Calculated properties

Al2TeS4 (space group C2/m) by HSE06+D3 -> unit cell volume (14 atoms) 339.7 Å³
Ca2BiNbO6 (space group I4/m) by DFT (PBEsol) -> unit cell volume (20 atoms) 278.2 Å³
chalcopyrite zinc tin arsenide (space group I-42d) by PET-OMAD-S (machine-learned potential) -> unit cell volume (Z = 4) 401.1 Å³
CdN6 (space group C2) by optB88-vdW -> unit cell volume (Z = 4) 384.0 Å³
Ni3SbAs (space group P-6m2) by r2SCAN meta-GGA -> unit cell volume (Z = 1) 70.85 Å³
Zn2Hg6SeSTe6 (space group R3m) by PET-OMat-S (machine-learned potential) -> unit cell volume (hexagonal axes) 1577 Å³, number of formula units Z 3
MgAl2S4 (space group Fd-3m) by revPBE -> unit cell volume (56 atoms) 1095 Å³, volume per atom 19.56 Å³
YCo3 (space group Cmcm) by r2SCAN meta-GGA -> unit cell volume 252.5 Å³, number of formula units Z 4
zirconium orthosilicate (space group Pmc2_1) by rigid-ion Morse (force field) -> unit cell volume 210.2 Å³, number of formula units Z 2
zinc-blende ZnPo by r2SCAN meta-GGA -> unit cell volume 253.0 Å³, number of formula units Z 4
Hf3Sc3CoSb2 (space group P-62m) by SG4 -> unit cell volume (Z = 1) 185.5 Å³
ZrNiGe2 (space group P4/nmm) by DFT-LDA -> unit cell volume (Z = 2) 124.3 Å³